First-principles data

## orthorhombic FrGeCl3 (Cmc2_1, No. 36)
r²SCAN+rVV10 results
volume: 31.4 Å³ per atom

## cubic HgK2Te (Fm-3m, No. 225)
HSE06 results
computed band gap: 2.37 eV

## tetragonal Cu2RbF7 (P4/nbm, No. 125)
r2SCAN results
density: 4.24 g/cm³
energy above competing phases: 7 meV/atom
cohesive energy: 3.45 eV/atom

## orthorhombic Ir2PdFeO6 (Cmmm, No. 65)
r²SCAN+U results
largest atomic moment: 3.50 μB
magnetisation: 0.24 T
size of the spin polarisation at Fermi level: 72 %
lead of parallel spins over the best other order: 119 meV per magnetic atom